First-principles data

Within DFT-r2SCAN, KRbCs$_{2}$Cl$_{2}$F$_{2}$ (P2/m) is found to have a unit-cell volume of 260.8 Å³, a number of formula units Z of 1 and a volume per atom of 32.60 Å³. Within DFT-PBEsol, IrCoNi2Al4 (I4mm) is found to have a unit-cell volume (16 atoms) of 194.0 Å³. Be$_{2}$Li$_{2}$PSb (P4mm) was studied in PET-OMat-S (machine-learned potential), where its unit-cell volume (6 atoms) equals 92.37 Å³ and its volume per atom equals 15.39 Å³. Within HSE06+D3, TlSe (I4/mcm) is found to have a unit-cell volume of 430.9 Å³ and a number of atoms in the cell of 16. Br4 K3 Rb1 (Cmmm, no. 65) was studied in DFT-PBEsol, where its unit-cell volume equals 582.0 Å³ and its number of formula units Z equals 2. Within DFT-r2SCAN, ZnLa$_{2}$ (I4/mcm) is found to have a unit-cell volume of 341.8 Å³ and a number of atoms in the cell of 12. Within r²SCANh, Al$_{2}$NiY (Cmcm) is found to have a unit-cell volume (16 atoms) of 282.6 Å³. MnCr$_{2}$ZrO$_{8}$ (Cm) was studied in DFT-PBEsol, where its unit-cell volume (Z = 2) equals 280.8 Å³. SrAlGeH (P3m1) was studied in DFT-r2SCAN, where its unit-cell volume equals 77.48 Å³ and its number of formula units Z equals 1. CuSi$_{3}$ (Imma) was studied in DFT-r2SCAN, where its unit-cell volume equals 1145 Å³, its number of atoms in the cell equals 64 and its volume per atom equals 17.89 Å³. NiMn2Se5 (Cmcm) was studied in r²SCAN+rVV10, where its unit-cell volume (32 atoms) equals 665.9 Å³. Within DFT-r2SCAN, PaLa$_{6}$O$_{12}$ (R-3) is found to have a unit-cell volume (hexagonal axes, Z = 3) of 958.7 Å³.